{"formula": "Cr3C", "sg": "Pnma", "case": "(001) surface, 11.2 Å film", "xc": "r2SCAN meta-GGA", "surface energy [J/m2]": 3.02}
{"formula": "In5 P2 Sb3", "sg": "I4̄m2", "xc": "DFT (PBEsol)", "V/N [A^3/atom]": 30.7}
{"formula": "Bi3 O3 S1", "sg": "R3̄", "case": "neutral O vacancy, at the O-rich extreme", "xc": "r2SCAN meta-GGA", "formation energy [eV]": 2.42}
{"formula": "Br2 F1 Se1 Sr2", "sg": "Ibam", "xc": "r²SCAN+rVV10", "magnetic polarization J [T]": 0.007, "spin polarization ratio at the Fermi level [%]": -53}
{"formula": "As3 Cd4 P5", "sg": "P2", "xc": "r2SCAN meta-GGA", "average distance d_avg from As to the 4 nearest atoms [Å]": 2.531, "average distance d_avg from P to the 4 nearest atoms [Å]": 2.454}
{"formula": "Mg2 Se1 Te3 Zn2", "sg": "P4̄m2", "case": "applied [100]–[001] shear of +0.75%", "xc": "OFR2", "calculated minimum direct band gap [eV]": 1.932}
{"formula": "ZrGeO4", "sg": "I41/amd", "xc": "r2SCAN meta-GGA", "root-mean-square displacement of Zr along one axis at 0 K [Å]": 0.031, "root-mean-square displacement of Ge along one axis at 0 K [Å]": 0.033, "root-mean-square displacement of O along one axis at 0 K [Å]": 0.056}
{"formula": "Au3 In4 K1", "sg": "P4/mmm", "xc": "r2SCAN meta-GGA", "CIELAB lightness": 90, "CIELAB a* (+ red, − green)": -1, "b* coordinate in CIELAB colour space": 7, "CIELAB chroma": 7}
{"formula": "Na2 O7 P2 Pd1", "sg": "C2/c", "case": "Cl at the O position, site (0.19, 0.48, 0.39), multiplicity 8, Wyckoff letter f", "xc": "r²SCAN with HSE06 band edges", "remark": "further charges may be stable", "no-phonon line energy for hole trapping by the defect in charge state 0 [eV]": 2.16, "lattice relaxation energy for hole capture by the 0 charge state [eV]": 1.00, "average vibrational quantum for hole capture by a center of charge 0 [meV]": 72, "lower limit on the Huang–Rhys factor for hole capture by a center of charge 0": 13.9, "crossing-point barrier for nonradiative multiphonon hole capture by the center in charge state 0 [eV]": 0.34, "emission maximum assuming radiative hole capture by a center of charge 0 [eV]": 1.16}
{"formula": "Bi2 C1 Zr2", "sg": "R3̄m", "xc": "r²SCAN+rVV10", "heat of formation [eV atom⁻¹]": -0.68}
{"formula": "Ag2 Be1 Se4 Si1", "sg": "I4̄", "case": "mobile electrons", "xc": "HSE06 with spin–orbit coupling", "maximum PF/τ at room temperature [×10¹⁰ W/(m K² s)]": 1.7, "maximum PF/τ at 600 K [×10¹⁰ W/(m K² s)]": 6.3, "maximum PF/τ at 900 K [×10¹⁰ W/(m K² s)]": 16}
{"formula": "MgSO4", "sg": "Pnma", "case": "N on O's site, site 4c at 0.35 0.25 0.46", "xc": "r²SCAN with HSE06 band edges", "number of unpaired electrons in the +1 charge state": 2, "number of unpaired electrons in the 0 charge state": 1, "number of unpaired electrons in the -1 charge state": 0.00}
{"formula": "Ni1 O9 Se3 Sr2(010) surface", "sg": "P1̄", "case": "top layer O, then SrSe, from the bulk band edges", "xc": "r²SCAN+U", "surface electron affinity (EA) [eV]": 1.76}
{"formula": "Cu1 Hf1 P1 Si1", "sg": "P4/nmm", "xc": "r2SCAN meta-GGA", "calculated E_gap [eV]": 0.00}
{"formula": "Al1 Zn5", "sg": "P4/mmm", "xc": "r2SCAN meta-GGA", "σ_abs/V for a small spherical nanoparticle in water at λ = 400–700 nm [μm²/μm³]": 6.5, "σ_abs/V for a small spherical nanoparticle in water at λ = 700–1350 nm [μm²/μm³]": 0.40}
{"formula": "Al4 Ca2 Ga3 Zn1", "sg": "P4̄m2", "case": "neutral antisite Al on the Ga sublattice (4-fold site), 30-atom host supercell", "xc": "HISS", "near-Fermi-level density of states (DOS, window half-width ≈ 0.4 eV) [states/eV per atom]": 0.188}